Q: What does GGA-PBEsol give for tungsten digermanide [I4/mmm]?
A: The conventional cell volume is 89.58 Å³, the number of atoms in the cell is 6 and the volume per atom is 14.93 Å³.

Q: What does r²SCAN give for Zr$_3$Al [Pm-3n]?
A: The conventional cell volume (Z = 2) is 170.3 Å³.

Q: What does HSE give for Li$_7$Sn [P-1]?
A: The conventional cell volume (Z = 1) is 150.0 Å³.

Q: What does GGA-PBEsol give for HfGaGe [Cmcm]?
A: The conventional cell volume (12 atoms) is 208.7 Å³.

Q: What does PET-OMat-S (machine-learned potential) give for NdMgPO [R-3m]?
A: The conventional cell volume (hexagonal axes) is 461.7 Å³, the number of atoms in the cell is 24 and the volume per atom is 19.24 Å³.

Task: estimate the r²SCAN result for SrErCuS$_3$ [Cmcm].
Answer: conventional cell volume 513.6 Å³ and number of atoms in the cell 24

Q: What does GGA-PBE give for CuGeAs [P2$_1$3]?
A: The conventional cell volume (Z = 4) is 211.9 Å³ and the volume per atom is 17.66 Å³.

Q: What does r²SCAN give for Pt$_4$AuSi [I4/mcm]?
A: The conventional cell volume is 734.9 Å³ and the number of atoms in the cell is 48.

Task: estimate the r²SCAN result for Y$_6$In$_5$Ga [Cmmm].
Answer: conventional cell volume 620.6 Å³ and number of atoms in the cell 24

Task: estimate the r²SCAN result for ZnAl [R-3m].
Answer: conventional cell volume (hexagonal axes, Z = 6) 182.8 Å³

Task: estimate the HSE result for KSrBiHfO$_6$ [F-43m].
Answer: conventional cell volume 562.0 Å³ and number of atoms in the cell 40

Task: estimate the r²SCAN result for Hf4Ni3CuSn4 [P-43m].
Answer: conventional cell volume 226.7 Å³, number of formula units Z 1 and volume per atom 18.89 Å³